Calculated properties

When Sc2CS [R-3m] is calculated with r²SCAN, the ΔE_hull is 0.0 meV per atom, the cohesion energy is 6.21 eV atom⁻¹, the electronic density of states at the Fermi level N(EF) is 0.03 per eV per atom, the Sommerfeld constant without mass enhancement is 0.24 mJ/(mol K²) and the D_calc is 3.65 g/cm3.